First-principles data

When intermetallic PtPdCu2 (Fm-3m) is calculated with DFT-PBEsol, the cell volume per atom is 13.1 Å3/atom.